First-principles data

r²SCAN gives Heusler ScPd2Sn (Fm-3m) a vibrational entropy (50 K) of 27.6 J/(mol K), a vibrational entropy (100 K) of 70.0 J/(mol K), a vibrational entropy (200 K) of 129.2 J/(mol K), a vibrational entropy (298 K) of 166.8 J/(mol K), a vibrational entropy (600 K) of 235.2 J/(mol K) and a vibrational entropy (1000 K) of 286.0 J/(mol K). r²SCAN predicts that Be2SnGeAs4 (I-4) has a vibrational entropy (50 K) of 20.8 J/(mol K), a vibrational entropy (100 K) of 68.0 J/(mol K), a vibrational entropy (200 K) of 154.4 J/(mol K), a vibrational entropy (298 K) of 219.2 J/(mol K), a vibrational entropy (600 K) of 347.2 J/(mol K) and a vibrational entropy (1000 K) of 447.2 J/(mol K). r²SCAN predicts that Ba2LaO3 (Immm) has a vibrational entropy (50 K) of 21.6 J/(mol K), a vibrational entropy (100 K) of 67.2 J/(mol K), a vibrational entropy (200 K) of 143.4 J/(mol K), a vibrational entropy (298 K) of 196.8 J/(mol K), a vibrational entropy (600 K) of 297.0 J/(mol K) and a vibrational entropy (1000 K) of 372.6 J/(mol K). r²SCAN predicts that SrGe2P2 (P42mc) has a vibrational entropy (50 K) of 19.5 J/(mol K), a vibrational entropy (100 K) of 57.0 J/(mol K), a vibrational entropy (200 K) of 118.5 J/(mol K), a vibrational entropy (298 K) of 162.0 J/(mol K), a vibrational entropy (600 K) of 245.0 J/(mol K) and a vibrational entropy (1000 K) of 308.0 J/(mol K). r2SCAN+rVV10 predicts that KLi2(OH)3 (P21/m) has a vibrational entropy (50 K) of 9.0 J/(mol K), a vibrational entropy (100 K) of 35.1 J/(mol K), a vibrational entropy (200 K) of 90.0 J/(mol K), a vibrational entropy (298 K) of 138.6 J/(mol K), a vibrational entropy (600 K) of 250.2 J/(mol K) and a vibrational entropy (1000 K) of 345.6 J/(mol K). r²SCAN predicts that AgCrTiS4 (I212121) has a vibrational entropy (50 K) of 21.0 J/(mol K), a vibrational entropy (100 K) of 63.0 J/(mol K), a vibrational entropy (200 K) of 142.8 J/(mol K), a vibrational entropy (298 K) of 202.3 J/(mol K), a vibrational entropy (600 K) of 317.8 J/(mol K) and a vibrational entropy (1000 K) of 405.3 J/(mol K). r2SCAN+U gives CrTiWO6 (P42nm) a vibrational entropy (50 K) of 6.3 J/(mol K), a vibrational entropy (100 K) of 27.9 J/(mol K), a vibrational entropy (200 K) of 88.2 J/(mol K), a vibrational entropy (298 K) of 145.8 J/(mol K), a vibrational entropy (600 K) of 277.2 J/(mol K) and a vibrational entropy (1000 K) of 385.2 J/(mol K). r²SCAN predicts that KCr5S8 (C2/m) has a vibrational entropy (50 K) of 25 J/(mol K), a vibrational entropy (100 K) of 92 J/(mol K), a vibrational entropy (200 K) of 241 J/(mol K), a vibrational entropy (298 K) of 357 J/(mol K), a vibrational entropy (600 K) of 585 J/(mol K) and a vibrational entropy (1000 K) of 760 J/(mol K). r²SCAN gives Li4RuTcO6 (C2) a vibrational entropy (50 K) of 6 J/(mol K), a vibrational entropy (100 K) of 31 J/(mol K), a vibrational entropy (200 K) of 112 J/(mol K), a vibrational entropy (298 K) of 192 J/(mol K), a vibrational entropy (600 K) of 370 J/(mol K) and a vibrational entropy (1000 K) of 516 J/(mol K). r2SCAN+rVV10 predicts that KFe(CO)3(CN)3 (R-3) has a vibrational entropy (50 K) of 55 J/(mol K), a vibrational entropy (100 K) of 126 J/(mol K), a vibrational entropy (200 K) of 239 J/(mol K), a vibrational entropy (298 K) of 329 J/(mol K), a vibrational entropy (600 K) of 515 J/(mol K) and a vibrational entropy (1000 K) of 671 J/(mol K). r2SCAN+rVV10 predicts that sulvanite-type copper tantalum telluride (Cu3TaTe4) has a vibrational entropy (50 K) of 48.8 J/(mol K), a vibrational entropy (100 K) of 128.0 J/(mol K), a vibrational entropy (200 K) of 244.0 J/(mol K), a vibrational entropy (298 K) of 318.4 J/(mol K), a vibrational entropy (600 K) of 455.2 J/(mol K) and a vibrational entropy (1000 K) of 556.8 J/(mol K). r2SCAN+U gives sillenite-type Bi12VO20 a vibrational entropy (50 K) of 145 J/(mol K), a vibrational entropy (100 K) of 356 J/(mol K), a vibrational entropy (200 K) of 703 J/(mol K), a vibrational entropy (298 K) of 964 J/(mol K), a vibrational entropy (600 K) of 1485 J/(mol K) and a vibrational entropy (1000 K) of 1891 J/(mol K). r2SCAN+U predicts that YCrGeO5 (Pbam) has a vibrational entropy (50 K) of 4.8 J/(mol K), a vibrational entropy (100 K) of 24.8 J/(mol K), a vibrational entropy (200 K) of 79.2 J/(mol K), a vibrational entropy (298 K) of 130.4 J/(mol K), a vibrational entropy (600 K) of 246.4 J/(mol K) and a vibrational entropy (1000 K) of 342.4 J/(mol K). r²SCAN gives RbVO3 (rubidium metavanadate) (Pbcm) a vibrational entropy (50 K) of 21.5 J/(mol K), a vibrational entropy (100 K) of 52.5 J/(mol K), a vibrational entropy (200 K) of 101.0 J/(mol K), a vibrational entropy (298 K) of 136.5 J/(mol K), a vibrational entropy (600 K) of 210.5 J/(mol K) and a vibrational entropy (1000 K) of 271.0 J/(mol K). r2SCAN+rVV10 gives H2O (Cmc21) a vibrational entropy (50 K) of 4.2 J/(mol K), a vibrational entropy (100 K) of 11.1 J/(mol K), a vibrational entropy (200 K) of 23.4 J/(mol K), a vibrational entropy (298 K) of 33.9 J/(mol K), a vibrational entropy (600 K) of 60.0 J/(mol K) and a vibrational entropy (1000 K) of 85.5 J/(mol K). r2SCAN+U predicts that orthorhombic Ca3Mn2O7 (Cmc21) has a vibrational entropy (50 K) of 7 J/(mol K), a vibrational entropy (100 K) of 41 J/(mol K), a vibrational entropy (200 K) of 133 J/(mol K), a vibrational entropy (298 K) of 216 J/(mol K), a vibrational entropy (600 K) of 397 J/(mol K) and a vibrational entropy (1000 K) of 542 J/(mol K). r²SCAN gives CuAlZrS4 (Imma) a vibrational entropy (50 K) of 17.5 J/(mol K), a vibrational entropy (100 K) of 58.1 J/(mol K), a vibrational entropy (200 K) of 137.2 J/(mol K), a vibrational entropy (298 K) of 196.7 J/(mol K), a vibrational entropy (600 K) of 311.5 J/(mol K) and a vibrational entropy (1000 K) of 399.0 J/(mol K). Measurements on BaO (Fm-3m) find a standard entropy of 70.2 J/(mol K) (298 K). r²SCAN gives BaO (barium oxide) (P63/mmc) a vibrational entropy (50 K) of 8.8 J/(mol K), a vibrational entropy (100 K) of 25.6 J/(mol K), a vibrational entropy (200 K) of 52.2 J/(mol K), a vibrational entropy (298 K) of 70.4 J/(mol K), a vibrational entropy (600 K) of 104.0 J/(mol K) and a vibrational entropy (1000 K) of 129.2 J/(mol K). r²SCAN predicts that YMnGe (Pnma) has a vibrational entropy (50 K) of 8.4 J/(mol K), a vibrational entropy (100 K) of 33.3 J/(mol K), a vibrational entropy (200 K) of 75.0 J/(mol K), a vibrational entropy (298 K) of 102.9 J/(mol K), a vibrational entropy (600 K) of 153.9 J/(mol K) and a vibrational entropy (1000 K) of 191.7 J/(mol K). r²SCAN predicts that PdF4 (palladium tetrafluoride) (Fdd2) has a vibrational entropy (50 K) of 10.0 J/(mol K), a vibrational entropy (100 K) of 32.0 J/(mol K), a vibrational entropy (200 K) of 76.0 J/(mol K), a vibrational entropy (298 K) of 112.5 J/(mol K), a vibrational entropy (600 K) of 189.0 J/(mol K) and a vibrational entropy (1000 K) of 250.0 J/(mol K). r²SCAN predicts that TaGe (P213) has a vibrational entropy (50 K) of 5.6 J/(mol K), a vibrational entropy (100 K) of 21.6 J/(mol K), a vibrational entropy (200 K) of 48.6 J/(mol K), a vibrational entropy (298 K) of 67.0 J/(mol K), a vibrational entropy (600 K) of 100.8 J/(mol K) and a vibrational entropy (1000 K) of 126.0 J/(mol K). r²SCAN gives RuSn2 (I4/mcm) a vibrational entropy (50 K) of 14.7 J/(mol K), a vibrational entropy (100 K) of 45.6 J/(mol K), a vibrational entropy (200 K) of 90.0 J/(mol K), a vibrational entropy (298 K) of 118.2 J/(mol K), a vibrational entropy (600 K) of 169.8 J/(mol K) and a vibrational entropy (1000 K) of 207.6 J/(mol K). r2SCAN+U predicts that CeB2O4Cl (P-1) has a vibrational entropy (50 K) of 12.0 J/(mol K), a vibrational entropy (100 K) of 43.2 J/(mol K), a vibrational entropy (200 K) of 100.8 J/(mol K), a vibrational entropy (298 K) of 147.2 J/(mol K), a vibrational entropy (600 K) of 251.2 J/(mol K) and a vibrational entropy (1000 K) of 341.6 J/(mol K). r²SCAN gives CuRu2O6 (P42/mnm) a vibrational entropy (50 K) of 5.4 J/(mol K), a vibrational entropy (100 K) of 29.7 J/(mol K), a vibrational entropy (200 K) of 94.5 J/(mol K), a vibrational entropy (298 K) of 154.8 J/(mol K), a vibrational entropy (600 K) of 288.9 J/(mol K) and a vibrational entropy (1000 K) of 397.8 J/(mol K). r2SCAN+U predicts that CsFe2F6 (Pnma) has a vibrational entropy (50 K) of 34.2 J/(mol K), a vibrational entropy (100 K) of 90.0 J/(mol K), a vibrational entropy (200 K) of 188.1 J/(mol K), a vibrational entropy (298 K) of 261.0 J/(mol K), a vibrational entropy (600 K) of 405.9 J/(mol K) and a vibrational entropy (1000 K) of 517.5 J/(mol K). Measurements on BaUO4 (Pbcm) find a standard entropy of 168.7 J/(mol K) (298 K). r²SCAN gives BaUO4 (barium uranate) (Pbcm) a vibrational entropy (50 K) of 16.2 J/(mol K), a vibrational entropy (100 K) of 49.8 J/(mol K), a vibrational entropy (200 K) of 110.4 J/(mol K), a vibrational entropy (298 K) of 156.6 J/(mol K), a vibrational entropy (600 K) of 250.8 J/(mol K) and a vibrational entropy (1000 K) of 324.6 J/(mol K). r2SCAN+U gives NiPdO3 (R-3) a vibrational entropy (50 K) of 3.0 J/(mol K), a vibrational entropy (100 K) of 15.0 J/(mol K), a vibrational entropy (200 K) of 48.5 J/(mol K), a vibrational entropy (298 K) of 81.0 J/(mol K), a vibrational entropy (600 K) of 154.5 J/(mol K) and a vibrational entropy (1000 K) of 215.0 J/(mol K). r²SCAN predicts that marcasite ruthenium diphosphide (RuP2) has a vibrational entropy (50 K) of 1.5 J/(mol K), a vibrational entropy (100 K) of 9.6 J/(mol K), a vibrational entropy (200 K) of 34.8 J/(mol K), a vibrational entropy (298 K) of 57.3 J/(mol K), a vibrational entropy (600 K) of 104.4 J/(mol K) and a vibrational entropy (1000 K) of 141.3 J/(mol K). Measurements on P4O10 (hexagonal, R3c) find a standard entropy of 228.86 J/(mol K) (298.15 K). r²SCAN predicts that o-phosphorus pentoxide (P2O5) has a vibrational entropy (50 K) of 8.4 J/(mol K), a vibrational entropy (100 K) of 28.0 J/(mol K), a vibrational entropy (200 K) of 69.3 J/(mol K), a vibrational entropy (298 K) of 105.0 J/(mol K), a vibrational entropy (600 K) of 192.5 J/(mol K) and a vibrational entropy (1000 K) of 271.6 J/(mol K). r2SCAN+U predicts that VP2O7 (P21) has a vibrational entropy (50 K) of 8 J/(mol K), a vibrational entropy (100 K) of 32 J/(mol K), a vibrational entropy (200 K) of 89 J/(mol K), a vibrational entropy (298 K) of 143 J/(mol K), a vibrational entropy (600 K) of 273 J/(mol K) and a vibrational entropy (1000 K) of 388 J/(mol K). r²SCAN predicts that Ca2PtScO6 (P21/c) has a vibrational entropy (50 K) of 9 J/(mol K), a vibrational entropy (100 K) of 42 J/(mol K), a vibrational entropy (200 K) of 125 J/(mol K), a vibrational entropy (298 K) of 197 J/(mol K), a vibrational entropy (600 K) of 350 J/(mol K) and a vibrational entropy (1000 K) of 472 J/(mol K). r2SCAN+U gives Bi2FeTiO6 (P1) a vibrational entropy (50 K) of 28 J/(mol K), a vibrational entropy (100 K) of 75 J/(mol K), a vibrational entropy (200 K) of 168 J/(mol K), a vibrational entropy (298 K) of 243 J/(mol K), a vibrational entropy (600 K) of 399 J/(mol K) and a vibrational entropy (1000 K) of 522 J/(mol K).